Calculated properties

cubic PbSe(100) with a cubic Ca3SnO(100) overlayer | r²SCAN+rVV10 | work of separation: 0.83 J/m² | shortest distance across: 2.42 Å
C4CoCsO4 (space group I-4, No. 82), biaxially strained by -1.5% in the (001) plane | HSE06+BSE | energy of the lowest bright exciton: 2.993 eV | refractive index at 589 nm with excitons: 1.898
Ti2RuAl5 (space group Cmmm) | rev-vdW-DF2 | volume: 15.2 Å³/atom
ScAs/CdS(0001) | r²SCAN with HSE06 band edges (remark: this method failed a lab check: a barrier's change between two contacts on one III–V crystal; this method failed a lab check: a barrier's change between two nitrides or other such compounds on Si or Ge) | electron barrier: 0.28 eV | hole barrier: 1.88 eV
InBN2 (space group P-4m2), -1.5% uniaxial strain along [001] | PBEsol on HSE06 bands with spin–orbit coupling | electron mobility at 300 K (mean over directions): 652.0 cm²/(V s) | electron mobility at 300 K (along the stress): 592.6 cm²/(V s) | electron mobility at 300 K (across the stress, on average): 681.7 cm²/(V s) | hole mobility at 300 K (mean over directions): 84.58 cm²/(V s) | hole mobility at 300 K (along the stress): 78.58 cm²/(V s) | hole mobility at 300 K (across the stress, on average): 87.58 cm²/(V s)
LaNi4Si (space group Cmmm, No. 65) | r²SCAN | density: 7.866 g/cm³ | mean distance to the nearest neighbour: 2.463 Å | lattice constant a: 5.214 Å | lattice constant b: 8.228 Å | lattice constant c: 3.954 Å | mean distance from the Si site to its 8 nearest neighbours: 2.399 Å
F6LiRb2Sc (space group Fm-3m, No. 225) | GGA-PBEsol | static permittivity: 10.2
AsBa4Cl5 (space group Immm, No. 71) | r²SCAN+rVV10 shifted to the HSE06 gap | refractive index at 589 nm (along a): 2.25 | refractive index at 589 nm (along b): 2.05 | refractive index at 589 nm (along c): 2.08
Cl8LiMn2Tl3 (space group P-3m1, No. 164) | r²SCAN+U+rVV10 | net moment: 0.00 μB/atom
AsINi2 (space group R3m, No. 160), at 1.5 GPa | r²SCAN+rVV10 | density of states within about 0.2 eV of the Fermi level: 1.036 states/eV per atom | mean Fermi velocity: 2.805 10⁵ m/s
Pt6Zn5Zr (space group Cmmm, No. 65) | r²SCAN | energy of formation: -0.73 eV/atom
CaCl6SbTl (space group P312, No. 149), neutral Sb_i defect, 27-atom cell, chemical potentials of the pure elements | GGA-PBEsol | defect formation energy: 2.16 eV
CaI4Tl2 (space group C2/m, No. 12), (100) facet, 19.6-Å-thick slab | GGA-PBEsol (remark: doubtful: the cells may differ in a second way, such as a distortion that only some of them made, so their differences needn't come from the stated change) | surface energy: 0.02 J/m2
half-Heusler RhSbTi, (100) facet, outermost layer TiSb, subsurface Rh, from the bulk band edges | r²SCAN | surface ionization energy: 4.31 eV
Pt2RhTe6 (space group P-31m, No. 162) | r²SCAN+rVV10 | states at the Fermi level: 0.17 per eV per atom
PbBiNiVO6 (space group R3), double counting: following, bands: r2scan, kelvin: 600, wavelength: 633 | r²SCAN+DMFT at 600 K with no U on the anions, paramagnetic, at long wavelengths | long-wave refractive index by DMFT: 2.88
Bi3La2Sn3 (space group Pmmm, No. 47) | a search for other structures (r²SCAN+rVV10, from learned potentials' guesses) | height above the crystal of the lowest other structure that a search finds: -9 meV per atom
Ni2ScZn3 (space group P6/mmm, No. 191) | r²SCAN | mean Bader charge (Sc): 1.61 e | mean Bader charge (Ni): -0.61 e | mean Bader charge (Zn): -0.13 e
aragonite-type CEuO3 | r²SCAN (remark: without LO-TO splitting) | top optical phonon: 1533 cm-1
YMgSb (space group I4/mmm) | r²SCAN+rVV10 | volume: 24.8 Å³/atom
La2Pd2GeAs (space group P-6m2), at 1 GPa | GGA-PBEsol | lowest optical phonon at the zone centre (negative if imaginary): 11.32 cm⁻¹
Ba2PrRuO6 (space group Fm-3m) | r²SCAN shifted to the HSE06 gap | direct absorption at 589 nm: 0.00 per μm | efficiency of an ideal solar cell 0.5 μm thick by direct absorption: 5.0 %
CaNiRhO4 (space group C2/c) | r²SCAN+U | site moments (Ni): 1.63 μB | site moments (Rh): -0.47 μB
As4Ga4InN (space group R3m, No. 160) | GGA-PBEsol | shear modulus (Hill average): 41.34 GPa | Young's modulus (Hill average): 105.0 GPa | elastic constant C11: 139.7 GPa | elastic constant C12: 48.55 GPa | elastic constant C13: 38.87 GPa | elastic constant C33: 153.5 GPa